Calculated properties

[PBEsol] Re₂S₃Te [P3m1]: net moment m per formula unit = 0.00 μB
[r2SCAN] Ag₂CdSiTe₃Se [Cm]: net moment m per formula unit = 0.00 μB
[r2SCAN] Mn2TiSi [I4/mmm]: net moment m per formula unit = 2.0 μB
[SCAN] hexagonal FeTe [P6₃/mmc] (remark: other calculations of this phase find no net moment): net moment m per formula unit = 2.01 μB
[r2SCAN+rVV10] Cu2C3N6H6Br2 [P21/m]: net moment m per formula unit = 0.00 μB
[LDA] TiPd₂Cu [P4/mmm]: net moment m per formula unit = 0.00 μB
[r2SCAN] SrIrGe₃ [I4mm]: net moment m per formula unit = 0.00 μB
[r2SCAN] GdNiPd₃In [R3m] (remark: another spin order may be lower): net moment m per formula unit = 6.95 μB
[r2SCAN+U+rVV10] FeCl₂F [Immm]: net moment m per formula unit = 0.00 μB
[r2SCAN+rVV10] Rb6CdO4 [P63mc]: net moment m per formula unit = 0.00 μB
[TASK] wolframite-type NiMoO₄ (remark: other calculations of this phase find no net moment): net moment m per formula unit = 2.00 μB
[r2SCAN+U] ZrMoO₄ [I4₁/amd]: net moment m per formula unit = 2.00 μB
[PBE] C15 CeAl₂: net moment m per formula unit = 0.9 μB
[LDA+SOC] MnCoAl₂ [P4/mmm]: net moment m per formula unit = 1.4 μB
[r2SCAN+rVV10] WTeO₅ [P2₁]: net moment m per formula unit = 0.00 μB
[r2SCAN] In₅Te [Cm]: net moment m per formula unit = 0.00 μB
[r2SCAN+rVV10] Sr₂Ta₂O₇ [Cmc2₁]: net moment m per formula unit = 0.00 μB
[r2SCAN] Hg₂Ti₃O₈ [C2/c]: net moment m per formula unit = 0.00 μB
[r2SCAN] Ti3VN4 [Cmmm]: net moment m per formula unit = 0.00 μB
[r2SCAN] PrZn3WN5 [P1] (remark: 4f moments left out): net moment m per formula unit = 0.00 μB
[r2SCAN] CsAu3Te2 [P-3m1]: net moment m per formula unit = 0.00 μB
[PBE+U] CrF₂ [P2₁/c] (remark: other calculations of this phase find no net moment): net moment m per formula unit = 4.00 μB
[PBE] Fe3CoPdNi [P4mm] (remark: another spin order may be lower): net moment m per formula unit = 11.02 μB
[r2SCAN+rVV10] CsFe₂S₃ [Cmcm]: net moment m per formula unit = 0.00 μB